{"compound": "KOsSi", "space_group": "P4/nmm", "method": "r2SCAN, from the Fermi surface", "average plasma frequency (r2SCAN) [eV]": 3.10}